{"compound": "NbBe2B2", "space_group": "I4/mmm", "method": "PBEsol, harmonic", "top-to-bottom frequency ratio of the lowest-lying gap in the PBEsol phonon spectrum (1 when there is no gap)": 1.54, "E_ZPE from PBEsol phonons [meV per atom]": 90.6, "PBEsol vibrational entropy S_vib at 298 K [J/(mol K)]": 56.5, "harmonic Cv(298 K) from PBEsol [J/(mol K)]": 79.5}
{"compound": "LaAuSi", "space_group": "P-6m2", "method": "PBEsol, harmonic", "top-to-bottom frequency ratio of the lowest-lying gap in the PBEsol phonon spectrum (1 when there is no gap)": 1.61, "E_ZPE from PBEsol phonons [meV per atom]": 26.2, "PBEsol vibrational entropy S_vib at 298 K [J/(mol K)]": 119.7}
{"compound": "Be3(BO3)F3", "space_group": "Cmc21", "method": "PBEsol, harmonic", "top-to-bottom frequency ratio of the lowest-lying gap in the PBEsol phonon spectrum (1 when there is no gap)": 1.03, "E_ZPE from PBEsol phonons [meV per atom]": 106.1, "PBEsol vibrational entropy S_vib at 298 K [J/(mol K)]": 128, "harmonic Cv(298 K) from PBEsol [J/(mol K)]": 144}
{"compound": "ordered K0.5Na0.5AlSe2", "space_group": "I422", "system": "element: Na", "method": "PBEsol, harmonic", "top-to-bottom frequency ratio of the lowest-lying gap in the PBEsol phonon spectrum (1 when there is no gap)": 1.4, "E_ZPE from PBEsol phonons [meV per atom]": 31.0, "PBEsol vibrational entropy S_vib at 298 K [J/(mol K)]": 148.0, "normalized first moment of the Na partial phonon DOS (PBEsol) [cm-1]": 85, "mean force constant of Na (PBEsol) [N/m]": 13}
{"compound": "ordered CsK0.5Na0.5Te", "space_group": "Cmcm", "system": "element: Cs", "method": "PBEsol, harmonic", "top-to-bottom frequency ratio of the lowest-lying gap in the PBEsol phonon spectrum (1 when there is no gap)": 1.43, "E_ZPE from PBEsol phonons [meV per atom]": 14.3, "PBEsol vibrational entropy S_vib at 298 K [J/(mol K)]": 161.1, "normalized first moment of the Cs partial phonon DOS (PBEsol) [cm-1]": 49, "mean force constant of Cs (PBEsol) [N/m]": 22, "one-dimensional root mean square displacement of cesium atoms at 0 K (PBEsol) [angstrom]": 0.0543}
{"compound": "TlReO4", "space_group": "I41/amd", "method": "PBEsol, harmonic", "top-to-bottom frequency ratio of the lowest-lying gap in the PBEsol phonon spectrum (1 when there is no gap)": 3.04, "E_ZPE from PBEsol phonons [meV per atom]": 59.2, "PBEsol vibrational entropy S_vib at 298 K [J/(mol K)]": 217.8, "harmonic Cv(298 K) from PBEsol [J/(mol K)]": 116.4}
{"compound": "Na5AgTe3", "space_group": "P3m1", "system": "element: Ag", "method": "PBEsol, harmonic", "top-to-bottom frequency ratio of the lowest-lying gap in the PBEsol phonon spectrum (1 when there is no gap)": 1.14, "E_ZPE from PBEsol phonons [meV per atom]": 21.2, "PBEsol vibrational entropy S_vib at 298 K [J/(mol K)]": 395.1, "harmonic Cv(298 K) from PBEsol [J/(mol K)]": 217.8, "normalized first moment of the Ag partial phonon DOS (PBEsol) [cm-1]": 45, "one-dimensional root mean square displacement of silver atoms at 298 K (PBEsol) [angstrom]": 0.216}
{"compound": "Y3InBr3", "space_group": "Pm-3m", "system": "element: Y", "method": "PBEsol, harmonic", "top-to-bottom frequency ratio of the lowest-lying gap in the PBEsol phonon spectrum (1 when there is no gap)": 1.09, "E_ZPE from PBEsol phonons [meV per atom]": 21.4, "PBEsol vibrational entropy S_vib at 298 K [J/(mol K)]": 299.6, "normalized first moment of the Y partial phonon DOS (PBEsol) [cm-1]": 125, "mean force constant of Y (PBEsol) [N/m]": 94, "one-dimensional root mean square displacement of yttrium atoms at 0 K (PBEsol) [angstrom]": 0.043}